* Cs<sub>3</sub>KBr<sub>4</sub> (cesium potassium bromide) (Cmmm): r2SCAN+rVV10 DOS effective mass m<sub>d</sub>* of the conduction band 0.39 m0, effective density of states for electrons at T = 300 K 6e+18 per cm³, gap to the next-higher conduction band 0.53 eV, hole effective mass m<sub>p</sub>* 2.7 m0, m*<sub>DOS</sub>,h 14 m0, effective density of states in the valence band at 300 K 1.3e+21 per cm³